First-principles data

[r2SCAN] intermetallic Eu2Mn5Al12 [R-3m], Sc at infinite dilution (remark: it replaces Eu; with a chemical potential of -1.01 eV for the replaced atom): impurity solution energy relative to its pure element = -0.67 eV
[r2SCAN] epsilon-hafnium dihydride [I4/mmm], dilute hafnium-site yttrium (Y(Hf)) (remark: with a chemical potential of -0.38 eV for the replaced atom): impurity solution energy relative to its pure element = -0.81 eV
[r2SCAN] Ti4BN2 [Cmcm], Si at infinite dilution (remark: it replaces B; with a chemical potential of -1.49 eV for the replaced atom): impurity solution energy relative to its pure element = -1.09 eV
[r2SCAN] L10 NiPt, Sc at infinite dilution (remark: it replaces Ni; with a chemical potential of -0.16 eV for the replaced atom): impurity solution energy relative to its pure element = -2.86 eV
[r2SCAN] B20 cobalt monosilicide, Ta at infinite dilution (remark: it replaces Si; with a chemical potential of -0.96 eV for the replaced atom): impurity solution energy relative to its pure element = 0.55 eV
[r2SCAN] FeB-type hafnium monosilicide, Bi at infinite dilution (remark: it replaces Si; with a chemical potential of -0.93 eV for the replaced atom): impurity solution energy relative to its pure element = 2.62 eV
[r2SCAN] Ti [P6/mmm], dilute Si solute (remark: it replaces Ti): impurity solution energy relative to its pure element = -1.20 eV, solution energy referenced to the solute chemical potential at saturation = 0.94 eV, misfit volume ΔV = -4.8 Å³ per solute atom
[r2SCAN] face-centered cubic silver, W at infinite dilution (remark: it replaces Ag): impurity solution energy relative to its pure element = 3.61 eV, solution energy referenced to the solute chemical potential at saturation = 3.61 eV, misfit volume ΔV = -0.7 Å³ per solute atom, solute magnetic moment = 1.9 μ_B, strongest solute–vacancy binding energy among neighboring sites = -0.15 eV
[r2SCAN] η-Mo3Fe3N [Fd-3m], dilute Sb solute (remark: it replaces Fe; with a chemical potential of 0.0 eV for the replaced atom): impurity solution energy relative to its pure element = 0.24 eV
[r2SCAN] trigonal V6C5, dilute carbon-site oxygen (O(C)) (remark: with a chemical potential of -1.06 eV for the replaced atom): impurity solution energy relative to its pure element = -3.22 eV
[r2SCAN] ditantalum nitride [P-31m], dilute nitrogen-site oxygen (O(N)) (remark: with a chemical potential of -3.08 eV for the replaced atom): impurity solution energy relative to its pure element = -3.40 eV
[r2SCAN] anti-CdI2-type Ti2O [P-3m1], dilute Fe solute (remark: it replaces Ti; with a chemical potential of -0.33 eV for the replaced atom): impurity solution energy relative to its pure element = 1.65 eV